We ran HSE06 hybrid DFT on LaBiO4 [C2/c] and found that its calculated E_g is 2.68 eV.

When PdTiTe2 [P21/c] is calculated with HSE06 hybrid DFT, the calculated E_g is 0.28 eV.

When SrMgZnSi₂ [#82] is calculated with SCAN+rVV10, the calculated E_g is 0.00 eV.

We ran HSE06 hybrid DFT on KCeMnTe3 [Cmcm] and found that its calculated E_g is 2.31 eV.